DFT results

MoO24P6Ta3 [R3, #146]; r2SCAN+U; average partial charge on tantalum by Bader partitioning: 3.18 e; average partial charge on molybdenum by Bader partitioning: 2.18 e; average partial charge on phosphorus by Bader partitioning: 3.92 e; average partial charge on oxygen by Bader partitioning: -1.47 e
Cd2Cl12Tl5 [C2/m, #12]; r2SCAN+rVV10; principal component of the electric field gradient at the cadmium site: -2.60 ×10²¹ V/m²; (Vxx − Vyy)/Vzz at the Cd site: 0.83
zincblende OZn; HSE06 hybrid DFT; calculated smallest direct band-gap energy Eg,dir: 2.38 eV; volumetric mass density: 5.66 g/cm3 [observed: band gap 3.27 eV (zinc blende); OZn (wurtzite, P63mc): density 5.7 g/cm³ (300 K)]
VAu [P21/m]; r2SCAN meta-GGA; minimum optical phonon frequency ω_min at the Γ point (imaginary modes negative): 36.02 cm⁻¹
CuNi2Ta4 [Cmmm, #65]; HSE06 hybrid DFT; density of states within about 0.2 eV of the Fermi energy: 0.648 states/eV per atom
C12H30Cl3CoN6 [R-3, #148]; r2SCAN+rVV10; Co quadrupolar coupling constant CQ (absolute value): 23.2 MHz; position of the highest-frequency peak in the cobalt NQR spectrum: 4.96 MHz
CdHg3Se2Te2 [R3m, #160]; M06-SX; calculated band gap Eg: 0.00 eV
Al2BaZn [R3m, #160]; r2SCAN meta-GGA; Zn quadrupolar coupling constant CQ (absolute value): 11.0 MHz; position of the highest-frequency peak in the zinc NQR spectrum: 3.30 MHz
In2Se3-tet on MoSeTe; r2SCAN+rVV10 with HSE06 band edges (remark: this method failed a lab check: barrier for holes); barrier height for holes going from the bottom layer to the top layer: 0.474 eV
Mg2Pt2Zn [Immm]; r2SCAN meta-GGA; intensity reflection coefficient at 450 nm: 47 %; intensity reflection coefficient at 550 nm: 45 %; intensity reflection coefficient at 633 nm: 47 %; intensity reflection coefficient at 650 nm: 49 %
TiTa2O6 [C2/m]; r2SCAN+U; DOS at EF with SOC: 0.26 per eV per atom
C7H4F2O2 [P2_1/c, #14]; HSE06 hybrid DFT; calculated smallest direct band-gap energy Eg,dir: 4.31 eV; calculated energy gap including spin-orbit interaction: 4.11 eV
Fr2Se2TeV [C2/m, #12]; r2SCAN meta-GGA; average V spin magnetic moment within the atomic sphere: 0.50 μ_B
HKO10P3Y [P-1, #2], holes; HSE06+SOC (remark: The holes are so heavy that they may hop rather than move in bands, which the calculation assumes); thermoelectric power (TEP) at 900 K with doping of 1e+18 per cubic centimetre: 769 μV K⁻¹; thermoelectric power (TEP) at 900 K with doping of 1e+19 per cubic centimetre: 571 μV K⁻¹; thermoelectric power (TEP) at 900 K with doping of 1e+20 per cubic centimetre: 372 μV K⁻¹; thermoelectric power (TEP) at 900 K with doping of 1e+21 per cubic centimetre: 172 μV K⁻¹
amorphous Si0.54Mg0.4B0.06O0.869N0.468; r2SCAN+rVV10 (remark: a learned potential made the glass); harmonic cV at 500 K: 1.02 kJ/(kg K); harmonic cV at 600 K: 1.08 kJ/(kg K)
CaGa2Pt2Y [P-3m1, #164]; r2SCAN meta-GGA; principal component of the electric field gradient at the calcium site: -1.81 ×10²¹ V/m²; (Vxx − Vyy)/Vzz at the Ca site: 0.00; Ca quadrupolar coupling constant CQ (absolute value): 1.78 MHz; position of the highest-frequency peak in the calcium NQR spectrum: 0.382 MHz; principal component of the electric field gradient at the yttrium site: -2.14 ×10²¹ V/m²; (Vxx − Vyy)/Vzz at the Y site: 0.00